First-principles data

Ru4Os5Ga3Al3Si9 (P-1, no. 2) (temperature: 300) was studied in DFT-r2SCAN, where its share of the heat-carrying phonons' scattering that is by four-phonon collisions at 300 K by the Boltzmann equation in r2SCAN equals 4.8 % and its free path beyond which half of the heat is carried at 300 K by the Boltzmann equation in r2SCAN equals 75.5 nm.
Within r2SCAN+rVV10, Ru2TaIn (Fm-3m, no. 225) (temperature: 300, grain: 20) is found to have a share of the heat-carrying phonons' scattering that is by four-phonon collisions at 300 K by the Boltzmann equation in r2SCAN of 6.0 % and a free path beyond which half of the heat is carried at 300 K by the Boltzmann equation in r2SCAN of 47.0 nm.
Gd4Te7 (P-42m) (temperature: 300) was studied in DFT-r2SCAN, where its share of the heat-carrying phonons' scattering that is by four-phonon collisions at 300 K by the Boltzmann equation in r2SCAN equals 8.2 %, its free path beyond which half of the heat is carried at 300 K by the Boltzmann equation in r2SCAN equals 14.4 nm and its rise in the lattice thermal conductivity in r2SCAN at 300 K with one isotope of each element equals 2.19 %.